Computed values

DFT-HSE06 predicts that Sb substituting for Cd (site 2 of 6) in Cd3ZnS3Te [P1] (1 in 12) has a computed width of the largest electronic gap close to E<sub>F</sub> of 0.955 eV, a computed E<sub>gap</sub> (HOMO-LUMO) of 0.580 eV, a total spin moment per cell of 1 μ_B and a largest single-site spin moment (m<sub>max</sub>) of 0.322 μ_B.
DFT-HSE06 predicts that Br1 Cd1 F2 K1 [P4/mmm, No. 123] has an effective mass of electrons of 0.36 m_0.